Simulation summary

According to r2SCAN with the RPA's correction, a neutral O vacancy in NiIrO4 (Cmmm) has a formation energy of a neutral O vacancy including the random phase approximation correction of 2.44 eV.